Simulation summary

| Compound | Space group | Method | Result |
|---|---|---|---|
| Rb4Nb9O16 | Cm | r2SCAN | volume of the conventional unit cell (58 atoms) 823.6 Å³; volume per atom 14.20 Å³ |
| Ga2Te5 | I4/m | r2SCAN+rVV10 | volume of the conventional unit cell 441.7 Å³; number of atoms in the cell 14 |
| cesium lead oxide Cs2Pb2O3 | R-3m | HSE06 | volume of the conventional unit cell (hexagonal axes, 21 atoms) 583.4 Å³ |
| KTh2O2Te2Cl | P4/nmm | r2SCAN+rVV10 | volume of the conventional unit cell (Z = 2) 396.2 Å³; volume per atom 24.76 Å³ |